monoclinic BAl7N8 (Cm) by MACE-MPA-0 (machine-learned potential) → volume of the unit cell (32 atoms) 319.8 Å³
cubic LaGa6 (Pm-3m) by MS2 → volume of the unit cell 195.5 Å³, number of formula units Z 1
tetragonal PtRu8 (I4/mmm) by r2SCAN+SOC → volume of the unit cell 247.0 Å³, number of atoms in the cell 18, volume per atom 13.72 Å³
trigonal Co2RuIr2 (P-3m1) by r2SCAN → volume of the unit cell (5 atoms) 64.65 Å³, volume per atom 12.93 Å³
trigonal Co9Pd5 (P3m1) by PET-OMat-S (machine-learned potential) → volume of the unit cell 177.2 Å³, number of formula units Z 1
hexagonal HgPb5 (P-62m) by r2SCAN → volume of the unit cell 180.6 Å³, number of formula units Z 1
monoclinic ZrTi3Si3Ge (Pm) by PBEsol → volume of the unit cell 124.3 Å³, number of formula units Z 1, volume per atom 15.53 Å³
triclinic Al32O47 (P1) by r2SCAN → volume of the unit cell (79 atoms) 678.6 Å³
δ-tantalum nitride (Fm-3m) by PBE+D3 → volume of the unit cell (8 atoms) 84.32 Å³
rhombohedral Mg4SnW2O12 (R-3) by r2SCAN → volume of the unit cell (hexagonal axes, Z = 3) 604.8 Å³, volume per atom 10.61 Å³
Mg3Zn4S5Se2 (R3m) by PBEsol+D3 → volume of the unit cell (hexagonal axes) 883.9 Å³, number of formula units Z 3, volume per atom 21.04 Å³
trigonal Zr2VS2Se4 (P3m1) by r2SCAN+D3(BJ) → volume of the unit cell 205.8 Å³, number of atoms in the cell 9, volume per atom 22.87 Å³